Calculated properties

Within PET-OMat-S (machine-learned potential), cubic AlRu2Nb (space group Fm-3m, No. 225) is found to have a unit-cell volume (16 atoms) of 238.0 Å³.
rock-salt PbTe (space group Fm-3m) was studied in vdW-DF-cx, where its unit-cell volume equals 270.2 Å³ and its number of formula units Z equals 4.
hexagonal MoRuTi2N4 (space group P-6m2, No. 187) was studied in r²SCAN, where its unit-cell volume (Z = 1) equals 79.16 Å³.
Within r2SCAN+rVV10, FrEuMnSe3 (space group Cmcm) is found to have a unit-cell volume (24 atoms) of 776.9 Å³ and a volume per atom of 32.37 Å³.
Within r²SCAN, triclinic Mn2Bi2Tl3F13 (space group P1, No. 1) is found to have a unit-cell volume of 356.4 Å³ and a number of formula units Z of 1.
Within PBEsol, cubic BST50 (BaSrTi2O6) (space group Fm-3m, No. 225) is found to have a unit-cell volume of 488.6 Å³, a number of atoms in the cell of 40 and a volume per atom of 12.21 Å³.
tetragonal Be2BaPAs (space group I4mm, No. 107) was studied in SevenNet-0 (machine-learned potential) (remark: doubtful: it relaxed to a cell whose proportions differ from the given one's by over 8%), where its unit-cell volume equals 188.2 Å³ and its number of atoms in the cell equals 10.
Within r²SCAN, Sc2Rh4IrAlB2 (space group P4/mbm) is found to have a unit-cell volume of 263.0 Å³ and a number of atoms in the cell of 20.
rhombohedral Sc2MgK2S5 (space group R3m, No. 160) was studied in r2SCAN+rVV10, where its unit-cell volume (hexagonal axes) equals 657.6 Å³ and its number of formula units Z equals 3.
tetragonal BNO4 (space group I-4, No. 82) was studied in PBEsol, where its unit-cell volume equals 96.25 Å³ and its number of atoms in the cell equals 12.
Within PET-OMat-S (machine-learned potential), trigonal Mg3HgS2Te2 (space group P3m1, No. 156) is found to have a unit-cell volume of 470.6 Å³, a number of formula units Z of 2 and a volume per atom of 29.41 Å³.
Within mBEEF, tetragonal Al3CuTi (space group I4mm, No. 107) is found to have a unit-cell volume (Z = 2) of 147.4 Å³.